{"compound": "Ga2MnWO8", "space_group": "No. 65", "method": "DFT-r2SCAN", "unit cell volume (Z = 2) [Å³]": 244.3}
{"compound": "Ti4SnGe6TcF32", "space_group": "No. 8", "method": "r2SCAN+rVV10", "volume of the unit cell (Z = 2) [Å³]": 1282}